{"formula": "LaBi3V4O16", "sg": "No. 21", "xc": "r2SCAN", "calculated band gap with spin-orbit coupling [eV]": 2.87}
{"formula": "KLiBeF4", "sg": "No. 173", "xc": "r2SCAN", "mean Bader charge (K) [e]": 0.91, "mean Bader charge (Li) [e]": 0.91, "mean Bader charge (Be) [e]": 1.78, "mean Bader charge (F) [e]": -0.90}
{"formula": "Nb3Ga on Ge(111)", "xc": "r²SCAN with HSE06 band edges", "remark": "this method failed its lab check", "electron barrier [eV]": 0.27, "hole barrier [eV]": 0.38}
{"formula": "ZrPt", "sg": "Cmcm", "case": "neutral Pt vacancy, Pt-rich", "xc": "r2SCAN", "unrelaxed formation energy [eV]": 3.69, "change of net moment [μB]": 0.0}
{"formula": "C4H4IN3", "sg": "No. 64", "xc": "r²SCAN+rVV10", "field gradient Vzz (I) [×10²¹ V/m²]": 113, "field gradient's asymmetry (I)": 0.13, "quadrupole coupling size (I) [MHz]": 1884, "highest NQR line (I) [MHz]": 563}
{"formula": "CsK2(O2)3", "sg": "No. 191", "xc": "r2SCAN", "electron mass (in the ab plane) [m_e]": 2.3}
{"formula": "MgSiAsP", "sg": "No. 9", "case": "absolute temperature 300 K", "xc": "r2SCAN", "lattice thermal conductivity [W/(m K)]": 18, "isotopically pure lattice thermal conductivity [W/(m K)]": 18, "lattice thermal conductivity in 100 nm grains [W/(m K)]": 7.3, "lattice thermal diffusivity [mm²/s]": 11, "isochoric heat capacity [MJ/(m³ K)]": 1.61, "heat capacity weighted anharmonic linewidth percent of frequency": 0.67}
{"formula": "ScZr2N3 (1 1 0) surface", "sg": "No. 139", "xc": "r2SCAN", "work function [eV]": 2.02}
{"formula": "LaZnGa4", "sg": "Cmcm", "xc": "r2SCAN", "electrons per atom (filled shells, La 5d)": 2.4, "band centre from the Fermi level (filled shells, La 5d) [eV]": -2.79, "electrons per atom (filled shells, La 4f)": 0.2, "band centre from the Fermi level (filled shells, La 4f) [eV]": -1.47, "electrons per atom (filled shells, Zn 3d)": 9.9, "band centre from the Fermi level (filled shells, Zn 3d) [eV]": -8.08}
{"formula": "Fe11Ga13O32", "sg": "No. 2", "xc": "HSE06", "calculated band gap [eV]": 1.04}
{"formula": "Fe13Ir3", "sg": "Amm2", "xc": "r2SCAN", "electrons per atom (filled shells, Fe 3d)": 6.7, "band centre from the Fermi level (filled shells, Fe 3d) [eV]": -2.63, "electrons per atom (filled shells, Ir 5d)": 8.0, "band centre from the Fermi level (filled shells, Ir 5d) [eV]": -3.49}
{"formula": "La6Ni3Sn14", "sg": "No. 25", "xc": "r2SCAN", "volume [Å³ per atom]": 25.8}
{"formula": "Fr2K5O2Br3", "sg": "No. 139", "xc": "r²SCAN+rVV10", "electron effective mass [electron masses]": 0.37}
{"formula": "Rb2KRhF6", "sg": "No. 87", "xc": "r2SCAN", "field gradient Vzz (Rb) [×10²¹ V/m²]": -2.28, "field gradient's asymmetry (Rb)": 0.00, "quadrupole coupling size (Rb) [MHz]": 7.37, "highest NQR line (Rb) [MHz]": 3.69, "field gradient Vzz (K) [×10²¹ V/m²]": 0.20, "field gradient's asymmetry (K)": 0.00}
{"formula": "C13H8Br2INO", "sg": "No. 2", "xc": "r²SCAN+rVV10", "field gradient Vzz (O) [×10²¹ V/m²]": 13.4, "field gradient's asymmetry (O)": 0.34, "quadrupole coupling size (O) [MHz]": 8.30, "highest NQR line (O) [MHz]": 2.44, "field gradient Vzz (N) [×10²¹ V/m²]": -7.71, "field gradient's asymmetry (N)": 0.01}
{"formula": "witherite (BaCO3)", "case": "F_O, crystallographic site 8d, x/a = 0.08, y/b = 0.04, z/c = 0.82", "xc": "r²SCAN with HSE06 band edges", "unpaired electrons (charge +1)": 0.00, "unpaired electrons (charge 0)": 1, "unpaired electrons (charge -1)": 0.00}